HSE06 hybrid DFT run on aluminum nitride (AlN) (space group Fm-3m, No. 225) finished: magnetic moment = 0.00 μB/formula unit
r2SCAN meta-GGA run on AuNaSb (space group P6_3mc, No. 186) finished: magnetic moment = 0.00 μB/formula unit
r2SCAN+U+rVV10 run on Cr3SeI6Br (space group P3m1, No. 156) finished: magnetic moment = 9.00 μB/formula unit
r2SCAN+rVV10 run on SnCu2K2Te4 (space group Fmm2, No. 42) finished: magnetic moment = 0.00 μB/formula unit
r2SCAN meta-GGA run on HgAu7 (space group P-6m2, No. 187) finished: magnetic moment = 0.00 μB/formula unit
r2SCAN meta-GGA run on TiS2O7 (space group R3, No. 146) finished: magnetic moment = 0.00 μB/formula unit
r2SCAN meta-GGA run on AlRu2Si (space group Fm-3m, No. 225) finished: magnetic moment = 0.00 μB/formula unit
r2SCAN meta-GGA run on Ta3TiC2 (space group P2_1/c, No. 14) finished: magnetic moment = 0.00 μB/formula unit